First-principles data

At the r2SCAN+U level, Sr3Co2WO9 (strontium cobalt tungsten oxide) (P1, No. 1) shows a unit cell volume of 176.8 Å³, a number of atoms in the cell of 15 and a volume per atom of 11.79 Å³.

According to r2SCAN+rVV10, ZnPtTe2 (P42/mmc) has a unit cell volume (8 atoms) of 216.4 Å³.

According to DFT (LDA), Ca3SiO5 (I4/mcm, No. 140) has a unit cell volume (36 atoms) of 412.9 Å³.

At the SevenNet-0 (machine-learned potential) level, BaCu2AlS4 (barium copper aluminum sulfide) (I-42m, No. 121) shows a unit cell volume (Z = 2) of 344.6 Å³.

According to MACE-MPA-0 (machine-learned potential), La2GeTiO6 (R-3, No. 148) has a unit cell volume (hexagonal axes) of 411.5 Å³, a number of atoms in the cell of 30 and a volume per atom of 13.72 Å³.

According to LAK, GeSi3 (P3m1, No. 156) has a unit cell volume of 169.7 Å³ and a number of formula units Z of 2.

According to r2SCAN+rVV10, Sc2GeS5 (P-1, No. 2) has a unit cell volume of 684.2 Å³ and a number of atoms in the cell of 32.

At the DFT-r2SCAN level, ordered Si0.5Ge0.5 (P-3m1, No. 164) shows a unit cell volume (4 atoms) of 85.38 Å³ and a volume per atom of 21.34 Å³.

At the PBEsol+D3(BJ) level, C8H12S4 (P-1) shows a unit cell volume of 238.7 Å³ and a number of formula units Z of 1.

According to r2SCAN+rVV10, Co2CaSiSb (I4mm, No. 107) has a unit cell volume of 168.2 Å³ and a number of formula units Z of 2.

According to PET-OMat-S (machine-learned potential), intermetallic NiAg4Al5 (P3m1, No. 156) has a unit cell volume (10 atoms) of 160.9 Å³.

At the PET-OMAD-S (machine-learned potential) level, ordered BaI0.25Cl1.75 (Pm, No. 6) shows a unit cell volume of 356.3 Å³ and a number of atoms in the cell of 12.

According to DFT-PBEsol, Zr3CN2 (P-3m1, No. 164) has a unit cell volume of 72.70 Å³ and a number of formula units Z of 1.

According to DFT-r2SCAN, Nd2Sn2O7 (neodymium tin oxide) (P21/c, No. 14) has a unit cell volume of 629.6 Å³ and a number of atoms in the cell of 44.

According to DFT-PBE, NdNiAs (neodymium nickel arsenide) (P63/mmc, No. 194) has a unit cell volume of 237.6 Å³ and a number of formula units Z of 4.

According to DFT-PBEsol, KLiCu2Te2 (potassium lithium copper telluride) (P-3m1, No. 164) has a unit cell volume of 135.1 Å³, a number of formula units Z of 1 and a volume per atom of 22.51 Å³.